DFT results

[r2SCAN+rVV10] C₁₃H₉BF₂N₂O [Cc]: number of electrons in occupied 2p states per C atom = 2.7, mean energy of the filled carbon 2p states measured from the valence band edge = -4.83 eV, number of electrons in occupied 1s states per H atom = 0.7, mean energy of the filled hydrogen 1s states measured from the valence band edge = -6.49 eV, number of electrons in occupied 2p states per B atom = 1.1, mean energy of the filled boron 2p states measured from the valence band edge = -6.87 eV
[r2SCAN-L] intermetallic WMo₂Ni [R-3m], using the NbMo₂Ni cell parameters: electronic DOS in a window of about ±0.2 eV centered on the Fermi energy = 0.973 states/eV per atom, average band velocity magnitude at EF = 4.069 10⁵ m/s
[r2SCAN+rVV10] thallium yttrium actinium telluride Tl₄YAc₃Te₈ [R-3m]: Vzz at the Y nucleus = -0.24 ×10²¹ V/m², electric field gradient asymmetry η at the yttrium nucleus = 0.00, Vzz at the Ac nucleus = 5.24 ×10²¹ V/m², electric field gradient asymmetry η at the actinium nucleus = 0.31
[hybrid DFT (HSE06)] Ge1 Se4 Tl4 [C2/c]: calculated electronic band gap = 1.56 eV [measured: Ge1 Se4 Tl4 (monoclinic): band gap 1.6 eV]
[HSE06 + SOC] magnesium titanium rhodium boride Mg₂TiRh₅B₂ [P4/mbm]: ni at 300 K = 3.8e+21 per cm³, ni at 600 K = 3.9e+21 per cm³, ni at 900 K = 3.9e+21 per cm³
[DFT (r2SCAN)] Heusler Ni₂MnSi: formation energy = -0.44 eV atom⁻¹
[DFT (r2SCAN)] As2 Pd8 S1 [C2/m]: CIE L* = 75, a* coordinate in CIELAB color space = 1, colour coordinate b* = -1, colour coordinate C* (CIELAB) = 1
[r2SCAN+rVV10 shifted to the HSE06 gap] sodium silver tin chloride Na₂AgSnCl₈ [P-1]: n∞ = 1.95, electronic contribution to the dielectric constant = 3.80, n(589 nm) = 2.05, long-wavelength Δn = 0.312, 589 nm birefringence = 0.678, direct absorption edge (α = 1 μm⁻¹) = 1.65 eV